* Mg2PtGa8 [P4/mmm, no. 123]: r²SCAN unit-cell volume (11 atoms) 194.6 Å³
* AlIn2N3 [Cmc2_1, no. 36]: PET-OMAD-S (machine-learned potential) cell volume 326.2 Å³, number of atoms in the cell 24
* Cu2O2(SeO4) [C2, no. 5]: r2SCAN+rVV10 unit-cell volume (Z = 2) 197.8 Å³
* Mo2S3Se [P3m1, no. 156]: LDA unit cell volume 105.6 Å³, number of formula units Z 1